Q: What does r²SCAN give for Cu₂CdTiS₄ (copper cadmium titanium sulfide) (I4̄2m, No. 121)?
A: The cell volume (Z = 2) is 321.2 Å³ and the volume per atom is 20.08 Å³.

Task: estimate the HSE06 result for Ge₂SiN₄ (I4̄2d, No. 122).
Answer: volume of the unit cell (28 atoms) 296.6 Å³

Q: What does HSE06 give for Hf₃NbCN₂ (I4mm, No. 107)?
A: The unit-cell volume (Z = 2) is 184.3 Å³.

Task: estimate the r²SCAN result for Sc₄Ni₃PtCu₄Sn₄ (P4̄3m, No. 215).
Answer: unit-cell volume (Z = 1) 254.9 Å³ and volume per atom 15.93 Å³

Q: What does GGA-PBEsol give for RuCo₂Ni₂Si₁₀ (ruthenium cobalt nickel silicide) (R3m, No. 160)?
A: The cell volume V (hexagonal axes) is 589.1 Å³ and the number of atoms in the cell is 45.

Q: What does PBE+U give for RbCr₃NbO₉ (rubidium chromium niobium oxide) (Pmn2₁, No. 31)?
A: The volume of the conventional unit cell is 364.8 Å³ and the number of formula units Z is 2.

Q: What does PET-OMAD-S (machine-learned potential) give for Ti₄CN₃ (R3̄m, No. 166)?
A: The cell volume (hexagonal axes, 24 atoms) is 226.1 Å³.

Q: What does r²SCAN give for RbAgHgTe2 (I-4m2)?
A: The unit cell volume (Z = 2) is 327.9 Å³.

Task: estimate the r²SCAN result for CsMgF3 (Pm-3m).
Answer: cell volume V 73.75 Å³, number of formula units Z 1 and volume per atom 14.75 Å³

Q: What does r²SCAN give for NaAgGeS₃ (P2₁, No. 4)?
A: The cell volume V is 283.9 Å³ and the number of formula units Z is 2.

Task: estimate the optB88-vdW result for TiHfNiAu (P4mm).
Answer: unit cell volume 66.11 Å³, number of formula units Z 1 and volume per atom 16.53 Å³

Task: estimate the PET-OMAD-S (machine-learned potential) result for LaScSi (lanthanum scandium silicide) (I4/mmm, No. 139).
Answer: volume of the conventional unit cell (12 atoms) 291.8 Å³

Q: What does SevenNet-0 (machine-learned potential) give for Na₂Ca₂SbBi (P4mm, No. 99)?
A: The volume of the unit cell (Z = 1) is 211.5 Å³.

Q: What does GGA-PBEsol give for TiTe₂ (titanium ditelluride) (Fd3̄m, No. 227)?
A: The conventional cell volume is 1260 Å³, the number of atoms in the cell is 48 and the volume per atom is 26.25 Å³.

Q: What does LDA give for the Nb-Ru-Zn compound NbRuZn₂ (P4/mmm, No. 123)?
A: The unit cell volume (4 atoms) is 56.34 Å³.

Task: estimate the AM05 result for the In-Ag-Sn compound In₂AgSn₂ (P3̄m1, No. 164).
Answer: unit cell volume (5 atoms) 128.7 Å³ and volume per atom 25.74 Å³

Task: estimate the PET-OMAD-S (machine-learned potential) result for HfZr₄CN₄ (Imm2, No. 44).
Answer: cell volume 237.8 Å³, number of atoms in the cell 20 and volume per atom 11.89 Å³

Task: estimate the LDA result for RbLiCdSe₂ (rubidium lithium cadmium selenide) (I4̄m2, No. 119).
Answer: cell volume (Z = 2) 246.7 Å³

Task: estimate the r²SCAN result for YSbO3 (R3m).
Answer: volume of the conventional unit cell (hexagonal axes, Z = 3) 265.7 Å³

Task: estimate the r²SCAN result for Li5CuS3 (Imm2).
Answer: unit cell volume 268.0 Å³ and number of formula units Z 2

Task: estimate the r²SCAN+U+rVV10 result for CoSbO₂(PO₄) (P2₁/c, No. 14).
Answer: cell volume 410.0 Å³ and number of atoms in the cell 36

Q: What does r²SCAN give for ZnB2GeO6 (R-3)?
A: The volume of the unit cell (hexagonal axes, Z = 3) is 262.9 Å³ and the volume per atom is 8.764 Å³.

Task: estimate the MACE-MPA-0+D3(BJ) (machine-learned potential) result for SbGaS₂Se (Cmc2₁, No. 36).
Answer: volume of the unit cell 503.5 Å³, number of atoms in the cell 20 and volume per atom 25.17 Å³

Q: What does RPBE give for CdHgSe₂ (cadmium mercury selenide) (P4̄m2, No. 115)?
A: The volume of the unit cell is 126.8 Å³ and the number of formula units Z is 1.